First-principles data

Q: What does PBE0 give for HeNaCl (#216)?
A: The conventional cell volume (12 atoms) is 229.4 Å³.

Q: What does DFT-r2SCAN give for Hf2W (#12)?
A: The conventional cell volume (Z = 4) is 237.4 Å³ and the volume per atom is 19.78 Å³.

Q: What does DFT-r2SCAN give for Hf3C2As (P63/mmc)?
A: The conventional cell volume (Z = 2) is 175.8 Å³ and the volume per atom is 14.65 Å³.

Q: What does DFT-PBEsol give for TaNbBC (#63)?
A: The conventional cell volume is 179.8 Å³ and the number of formula units Z is 4.

Task: estimate the DFT-r2SCAN result for WMo3 (#223).
Answer: conventional cell volume (8 atoms) 127.6 Å³

Q: What does DFT-PBE give for ZrTiO4 (P2/c)?
A: The conventional cell volume is 157.7 Å³ and the number of atoms in the cell is 12.

Task: estimate the DFT-PBE result for CoNi3GeSi3 (#6).
Answer: conventional cell volume 99.60 Å³ and number of atoms in the cell 8

Q: What does HSE06+D3 give for CaSiF6 (R-3)?
A: The conventional cell volume (hexagonal axes, Z = 3) is 317.5 Å³.

Q: What does rigid-ion Morse (force field) give for BaTiO3 (#38) (remark: doubtful)?
A: The conventional cell volume (Z = 2) is 128.2 Å³ and the volume per atom is 12.82 Å³.

Task: estimate the PET-OMAD-S (machine-learned potential) result for In2Ga2AlSb5 (#160).
Answer: conventional cell volume (hexagonal axes, 30 atoms) 931.2 Å³ and volume per atom 31.04 Å³

Task: estimate the DFT-PBEsol result for Co3Au3Sn2 (#115) (remark: doubtful).
Answer: conventional cell volume (8 atoms) 121.2 Å³

Task: estimate the DFT-r2SCAN result for ZnGa4ON4 (P3m1).
Answer: conventional cell volume 230.0 Å³ and number of formula units Z 2

Q: What does r2SCAN+rVV10 give for BeGeW2Te6 (#2)?
A: The conventional cell volume (Z = 6) is 1651 Å³.

Task: estimate the GFN1-xTB (tight binding) result for Ga2AlAs3 (Cm).
Answer: conventional cell volume 278.5 Å³ and number of atoms in the cell 12

Task: estimate the DFT-r2SCAN result for α-AlAsO4.
Answer: conventional cell volume 247.5 Å³, number of formula units Z 3 and volume per atom 13.75 Å³

Task: estimate the DFT-r2SCAN result for Tb2MgS4 (Cmc21).
Answer: conventional cell volume (Z = 4) 611.0 Å³

Q: What does DFT-PBEsol give for Zr2Ru3IrSi3 (#38)?
A: The conventional cell volume is 265.4 Å³ and the number of atoms in the cell is 18.

Q: What does PET-OMat-S (machine-learned potential) give for CsZrCl3 (#194)?
A: The conventional cell volume (10 atoms) is 308.7 Å³.

Q: What does PET-OMat-S (machine-learned potential) give for FePdSb4 (#14)?
A: The conventional cell volume (Z = 2) is 266.9 Å³ and the volume per atom is 22.24 Å³.

Q: What does optB88-vdW give for La4Zn3Ga (#166)?
A: The conventional cell volume (hexagonal axes) is 633.5 Å³ and the number of formula units Z is 3.

Task: estimate the r2SCAN+rVV10 result for Ba2Mn2AuP3 (#156).
Answer: conventional cell volume 190.0 Å³ and number of formula units Z 1

Q: What does PBE+U give for CaDy2Cr2O7 (#139)?
A: The conventional cell volume is 290.4 Å³, the number of atoms in the cell is 24 and the volume per atom is 12.10 Å³.

Task: estimate the DFT-r2SCAN result for CaSc2O4 (#63).
Answer: conventional cell volume 331.2 Å³ and number of atoms in the cell 28

Q: What does r2SCAN+rVV10 give for SrGa2Cl8 (#82)?
A: The conventional cell volume is 582.8 Å³ and the number of formula units Z is 2.